DFT results

DFT-r2SCAN run on Ba2Zn3As2O2 (space group I4/mmm), (103) surface, ending in BaZn over As, from the bulk band edges finished: surface electron affinity (EA) = 2.36 eV
DFT-PBEsol run on LaMn2Ge2N (space group Cmmm), +2% equibiaxial strain in (001), other strain components zero finished: magnetization M = 0.00 μB per atom
r2SCAN + spin-orbit coupling run on Sr2LaBiO6 (space group P21/c), hole-type charge carriers finished: S (600 K, doping 1e+18 cm⁻³) = 780 uV/K, S (600 K, doping 1e+19 cm⁻³) = 581 uV/K, S (600 K, doping 1e+20 cm⁻³) = 384 uV/K, S (600 K, doping 1e+21 cm⁻³) = 199 uV/K
DFT-r2SCAN run on Cs3Rb2OsO6 (space group C2/m) finished: ΔEf = -1.47 eV/atom
r2SCAN+rVV10 run on C32H26CuN8O10 (space group P-1) finished: Vzz at the Cu nucleus = -9.45 ×10²¹ V/m², η of the EFG at Cu = 0.06, magnitude of the Cu quadrupole coupling constant = 50.3 MHz, highest Cu NQR frequency = 25.1 MHz
DFT-r2SCAN run on amorphous Si0.52Mg0.48Ox (remark: a learned potential made the glass) finished: εs = 6.754
r2SCAN+U run on VS3O9 (space group Cc) finished: magnetization M = 0.00 μB per atom
DFT-HSE06 run on Tl2PbTe2 (space group R-3m) finished: calculated Eg^dir = 1.01 eV, calculated band gap including spin-orbit coupling = 0.23 eV, calculated smallest direct gap including spin–orbit coupling (SOC) = 0.23 eV
DFT-r2SCAN run on Mo4Fe2C (space group Fd-3m) finished: stiffness coefficient c11 = 440 GPa, stiffness coefficient c12 = 169 GPa, stiffness coefficient c44 = 113 GPa
DFT-r2SCAN run on YRh2Al10 (space group Cmcm) (remark: metallic, and in good metals electrons carry most of the heat) finished: bulk modulus divided by modulus of rigidity = 1.60, P-wave velocity VP = 7.03 km/s, vt = 4.10 km/s, mean sound velocity vm = 4.55 km/s, T_Debye = 537 K, κL,min = 1.3 W/(m·K)
DFT-r2SCAN run on La2Au3Al6 (space group P-62m) (remark: metallic, and in good metals electrons carry most of the heat) finished: bulk modulus divided by modulus of rigidity = 2.61, P-wave velocity VP = 4.35 km/s, vt = 2.19 km/s, mean sound velocity vm = 2.45 km/s, T_Debye = 264 K, κL,min = 0.64 W/(m·K)
DFT-HSE06 run on CaSeO4 (calcium selenate) (space group P21/c) finished: calculated band-gap energy = 6.02 eV